| crystal | theory | remark | result |
|---|---|---|---|
| trigonal La2O3(01-11) covered by hexagonal Sc5Si3(0001), fit 2 | r2SCAN+rVV10 with HSE06 band edges | this method failed a lab check: a barrier's change between two metals on one substrate | electron barrier 1.48 eV; hole barrier 3.79 eV |
| P6/mmm TaB2(0001) on 4H SiC(0001)B, fit 2 | r2SCAN+rVV10 with HSE06 band edges | this method failed a lab check: a barrier's change between two metals on one substrate | electron barrier 0.684 eV; hole barrier 2.46 eV |
| Ti2AlN on Si(001) | r2SCAN with HSE06 band edges | this method failed its lab check | electron barrier 0.36 eV; hole barrier 0.76 eV |
| a-Sc0.5Si0.5O1.27N0.32/GaN interface | r2SCAN with hybrid band edges | a learned potential made the glass; this method failed a lab check: barrier for electrons | electron barrier 2.401 eV |
| I-43d Cu15Si4(110) on C2/c CaAl4O7(11-1) | r2SCAN+rVV10 with HSE06 band edges | this method failed a lab check: a barrier's change between two metals on one substrate | electron barrier 2.87 eV; hole barrier 3.01 eV |
| Ta3Sn on AlN(000-1) | r2SCAN with HSE06 band edges | this method failed its lab check | electron barrier 2.67 eV; hole barrier 2.94 eV |
| Pt5Ga3 on GaN(0001) | r2SCAN with HSE06 band edges | this method failed its lab check | electron barrier 1.29 eV; hole barrier 1.86 eV |
| Ba/CdSe(0001) interface | r2SCAN with HSE06 band edges | this method failed a lab check: a barrier's change between two contacts on one III–V crystal; this method failed a lab check: a barrier's change between two nitrides or other such compounds on Si or Ge | electron barrier -0.44 eV; hole barrier 1.86 eV |
| orthorhombic Ag2SO4(001) covered by hexagonal V2AlC(0001) | r2SCAN+rVV10 with HSE06 band edges | this method failed a lab check: a barrier's change between two metals on one substrate | electron barrier 0.600 eV; hole barrier 2.56 eV |
| orthorhombic OsP2(010) covered by cubic TiN(100), fit 2 | r2SCAN+rVV10 with HSE06 band edges | this method failed a lab check: a barrier's change between two metals on one substrate | electron barrier 0.0455 eV; hole barrier 1.33 eV |
| tetragonal SnO2(100) covered by cubic PtSn2(110) | r2SCAN+rVV10 with HSE06 band edges | this method failed a lab check: a barrier's change between two metals on one substrate | electron barrier 0.04 eV; hole barrier 2.82 eV |
| CuZn/Ge(111) interface | r2SCAN with HSE06 band edges | this method failed its lab check | electron barrier 0.47 eV; hole barrier 0.18 eV |
| rhombohedral RbLuS2(10-14) covered by face-centered cubic Ag(110) | r2SCAN+rVV10 with HSE06 band edges | this method failed a lab check: a barrier's change between two metals on one substrate | electron barrier 0.879 eV; hole barrier 2.35 eV |
| Pt3Te4/ZnO(10-10) interface | r2SCAN with HSE06 band edges | this method failed its lab check | electron barrier 0.56 eV; hole barrier 1.94 eV |
| TaS2 contact to MoTe2 monolayer | r2SCAN+rVV10 with HSE06 band edges | this method failed a lab check: a barrier's change between two contacts, against spectra | electron barrier 1.39 eV; hole barrier -0.0183 eV |
| cubic CsBr(100) covered by trigonal Ti3O(0001) | r2SCAN+rVV10 with HSE06 band edges | this method failed a lab check: a barrier's change between two metals on one substrate | electron barrier 1.32 eV; hole barrier 4.25 eV |
| Mg2Er/6H-SiC(000-1) interface | r2SCAN with HSE06 band edges | this method failed its lab check; 4f levels left out | electron barrier 1.30 eV; hole barrier 1.61 eV |
| a-AlN/InGaAs2 interface | r2SCAN with hybrid band edges | a learned potential made the glass; this method failed its lab check | electron barrier 1.973 eV; hole barrier 1.145 eV |
| hexagonal SrIn2P2(0001) covered by rhombohedral SrSn2As2(0001) | r2SCAN+rVV10 with HSE06 band edges | this method failed a lab check: a barrier's change between two metals on one substrate | electron barrier 1.17 eV; hole barrier -0.17 eV |
| monoclinic Y2GeO5(20-1) covered by tetragonal VNi3(112) | r2SCAN+rVV10 with HSE06 band edges | this method failed a lab check: a barrier's change between two metals on one substrate | electron barrier 2.22 eV; hole barrier 3.64 eV |
| BePd on GaN(000-1) | r2SCAN with HSE06 band edges | this method failed its lab check | electron barrier 2.16 eV; hole barrier 0.99 eV |
| a-ScSmO3/GaN interface | r2SCAN with hybrid band edges | a learned potential made the glass; this method failed a lab check: barrier for electrons; 4f levels left out | electron barrier 1.494 eV |
| Au(100) contact to MoSe2 monolayer | r2SCAN+rVV10 with HSE06 band edges | this method failed a lab check: a barrier's change between two contacts, against spectra | electron barrier 0.748 eV; hole barrier 1.057 eV |
| cubic RbH(100) covered by cubic ScPt3(100) | r2SCAN+rVV10 with HSE06 band edges | this method failed a lab check: a barrier's change between two metals on one substrate | electron barrier 1.59 eV; hole barrier 2.32 eV |